{"compound": "Rh5Pt4", "space_group": "I4/mmm, no. 139", "method": "r²SCAN", "conventional cell volume [Å³]": 259.4, "number of formula units Z": 2, "volume per atom [Å³]": 14.41}
{"compound": "Li2PbF6 (lithium hexafluoroplumbate)", "space_group": "P-31m, no. 162", "method": "r²SCAN", "conventional cell volume (9 atoms) [Å³]": 101.1, "volume per atom [Å³]": 11.23}
{"compound": "Nb2CN", "space_group": "P3m1, no. 156", "method": "PET-OMat-S (machine-learned potential)", "conventional cell volume [Å³]": 55.91, "number of atoms in the cell": 4}
{"compound": "Pb2HfO4", "space_group": "I4/mmm, no. 139", "method": "GGA-PBEsol", "conventional cell volume (14 atoms) [Å³]": 213.3, "volume per atom [Å³]": 15.23}
{"compound": "ordered Ge0.5Sn0.5O2", "space_group": "Cmmm, no. 65", "method": "MACE-MPA-0+D3(BJ) (machine-learned potential)", "conventional cell volume (12 atoms) [Å³]": 131.4}
{"compound": "MnIr2Sn", "space_group": "Fm-3m, no. 225", "method": "MS-PBEl", "conventional cell volume (16 atoms) [Å³]": 245.9}
{"compound": "Ga8Pb", "space_group": "I4/mmm, no. 139", "method": "GGA-PBEsol", "conventional cell volume (18 atoms) [Å³]": 350.0}
{"compound": "DyCoSi", "space_group": "P4/nmm", "method": "r²SCAN", "conventional cell volume (6 atoms) [Å³]": 103.5}
{"compound": "LiTiV2O6", "space_group": "Cm, no. 8", "method": "GGA-PBEsol", "conventional cell volume (Z = 2) [Å³]": 205.6, "volume per atom [Å³]": 10.28}
{"compound": "HfN", "space_group": "P63/mmc", "method": "GGA-PBEsol", "conventional cell volume (Z = 2) [Å³]": 45.75, "volume per atom [Å³]": 11.44}
{"compound": "Ga2AsPS6Se2", "space_group": "P1, no. 1", "method": "GGA-PBEsol", "conventional cell volume [Å³]": 281.9, "number of atoms in the cell": 12}
{"compound": "tetragonal barium titanate", "space_group": "P4mm, no. 99", "method": "MACE-MPA-0 (machine-learned potential)", "conventional cell volume [Å³]": 67.18, "number of formula units Z": 1, "volume per atom [Å³]": 13.44}
{"compound": "CuNi3In2", "space_group": "P-6m2, no. 187", "method": "RPBE", "conventional cell volume (Z = 1) [Å³]": 101.0}
{"compound": "ThOHCl", "space_group": "R-3m", "method": "HSE06+D3(BJ)", "conventional cell volume (hexagonal axes, 24 atoms) [Å³]": 386.5, "volume per atom [Å³]": 16.11}
{"compound": "KLi(NH2)2", "space_group": "Pnma, no. 62", "method": "r2SCAN+rVV10", "conventional cell volume [Å³]": 301.1, "number of formula units Z": 4}
{"compound": "WP", "space_group": "I41md", "method": "GGA-PBEsol", "conventional cell volume [Å³]": 114.5, "number of atoms in the cell": 8, "volume per atom [Å³]": 14.31}